Calculated properties

r2SCAN meta-GGA run on Rh2PdZn4 in I4/mmm, tetragonal finished: formation energy from the elements = -0.47 eV/atom
r2SCAN+rVV10 run on MgSe in R3m, rhombohedral, at 300 K finished: median mean free path (MFP) of heat-conducting phonons = 79 nm, κ-weighted median phonon speed = 2.3 km s⁻¹, median heat-carrier lifetime = 32 ps
DFT (PBEsol) run on LiGaS2 in I-42d, tetragonal, on the lattice of LiInS2 finished: lowest zone-centre optic mode frequency (negative when imaginary) = 117.6 cm⁻¹, ε∞ (isotropic average) = 4.981, zero-frequency electronic refractive index (directional average) = 2.232, optical birefringence (extraordinary minus ordinary) = 0.144
r2SCAN+U run on FeZrTaO6 in P42nm, tetragonal finished: O 2p orbital occupancy per atom = 5.0, mean energy of the filled oxygen 2p states measured from the valence band edge = -2.55 eV
r2SCAN meta-GGA run on Ba3Lu2Zn5O11 in F-43m, cubic finished: Ba 5p orbital occupancy per atom = 5.9, mean energy of the filled barium 5p states measured from the valence band edge = -11.65 eV, Lu 5d orbital occupancy per atom = 1.3, mean energy of the filled lutetium 5d states measured from the valence band edge = -2.60 eV, Lu 4f orbital occupancy per atom = 14, mean energy of the filled lutetium 4f states measured from the valence band edge = -1.67 eV
vdW-DF3-opt1 run on ZrSn2S2Se4 in C2/m finished: formation energy from the elements = -0.71 eV/atom
r2SCAN with HSE06 band edges run on CuBSeS in Cc, monoclinic, antisite sulfur on the boron sublattice (S_B) finished: (-/2-) double acceptor level above the valence band = 1.70 eV, (-/2-) double acceptor level below the conduction band = 0.68 eV, (2-/3-) triple acceptor level above the valence band = 2.17 eV, (2-/3-) triple acceptor level below the conduction band = 0.21 eV
r2SCAN meta-GGA run on AcMgGeI in R-3m, rhombohedral finished: r2SCAN band gap without spin-orbit coupling = 1.15 eV
r2SCAN meta-GGA run on Ir, diffusion of the Sn_Ir-V_Ir complex finished: migration barrier for 3D percolation = 2.92 eV, highest solute-jump saddle-point energy Esp = 0.80 eV, activation energy for diffusion = 4.05 eV, E_form(vacancy) = 1.58 eV, solute-vacancy binding energy (positive when binding is favorable) = 0.45 eV
r2SCAN+rVV10 run on hexagonal NiSb(10-11) deposited on cubic BaZrO3(100) finished: shortest distance across the interface = 1.91 Å, interface dipole potential step ΔV = 1.04 eV
r2SCAN+U run on Rb2Ni(CO3)2 in R-3m, rhombohedral finished: electron eff. mass (ab plane) = 2.7 m_0
DFT-LDA run on Pt2SeS in Fmmm, -2.25% uniaxial strain along [100], other dimensions held finished: ΔE vs. the undeformed cell = 6.450 meV per atom, tension-positive uniaxial stress = -4.508 GPa